DFT results

r²SCAN+rVV10 predicts that Cs2Rb6Pd in P-3m1 has a formation energy of 0.07 eV per atom.
r2SCAN predicts that Zr3Si in P4_2/n (at 300 K) has a frequency below which heat is carried (50%) of 59 cm-1 and a frequency below which heat is carried (90%) of 104 cm-1.
r²SCAN+rVV10 gives Fm-3m Li3Sb(100) on F-43m GaSb(110) a work of separation of 0.65 J/m², a shortest distance across of 2.67 Å and an interface dipole of -1.95 eV.
HISS gives LuZrPSe in R3m a density of states within about 0.2 eV of the Fermi level of 0.192 states/eV per atom and a mean Fermi velocity of 4.289 10⁵ m/s.
revTPSS predicts that Pb3P4 in P-43m has a volume of 27.1 Å³ per atom.
r2SCAN gives Ba4TiRu3O12 in R-3m a nearest neighbours (Ti–O) of 1.98 Å, a nearest neighbours (Ru–O) of 1.99 Å and a nearest neighbours (Ba–O) of 2.82 Å.
r2SCAN predicts that RuRh2Pd in R-3m has an electrons per atom (filled shells, Ru 4d) of 7.1, a band centre from the Fermi level (filled shells, Ru 4d) of -3.34 eV, an electrons per atom (filled shells, Rh 4d) of 8.1, a band centre from the Fermi level (filled shells, Rh 4d) of -3.04 eV, an electrons per atom (filled shells, Pd 4d) of 9.2 and a band centre from the Fermi level (filled shells, Pd 4d) of -3.02 eV.
r2SCAN predicts that Zn2GeSiP4 in I-4 has a mean phonon frequency (Zn) of 156 cm-1, a mean phonon frequency (Ge) of 199 cm-1, a mean phonon frequency (Si) of 357 cm-1 and a mean phonon frequency (P) of 317 cm-1.
r²SCAN+rVV10 predicts that C4H14Br4N2Sn in P21/c has a bulk over shear modulus of 2.30, a longitudinal sound speed of 2.59 km/s, a transverse sound speed of 1.36 km/s, a mean sound speed of 1.52 km/s, a Debye temperature of 195 K and a minimum lattice thermal conductivity of 0.55 W/(m K).
r2SCAN predicts that Mg2Pt4B in Cmmm (remark: elastically unstable) has an elastic constant (C44) of 50.1 GPa, an elastic constant (C55) of -17.5 GPa and an elastic constant (C66) of 76.3 GPa.
r²SCAN with HSE06 band edges predicts that S on O's site in CsOH in Pnma (in the growth that favours it most) (remark: further charges may be stable) has a formation energy with Fermi level in mid gap of 0.87 eV.
r2SCAN gives Pd8SiSb2 in C2/m (remark: metallic, and in good metals electrons carry most of the heat) a bulk over shear modulus of 5.82, a longitudinal sound speed of 4.23 km/s, a transverse sound speed of 1.58 km/s, a mean sound speed of 1.80 km/s, a Debye temperature of 212 K and a minimum lattice thermal conductivity of 0.64 W/(m K).
HSE06 gives Ti5ON4 in Immm a theoretical band gap of 0.00 eV.
r2SCAN predicts that MgIn2GeO6 in R3 has a shear modulus of 86.7 GPa, a Young's modulus of 221 GPa, a Poisson ratio of 0.28, a density of 6.38 g/cm³, a hydrostatic bulk modulus of 160 GPa and a universal anisotropy index of 0.25.
r2SCAN predicts that D019 Fe3Ge in P63/mmc has a formation energy of -0.04 eV per atom.
vdW-DF2 gives ZnPS3 in R-3 a formation energy of -0.49 eV per atom.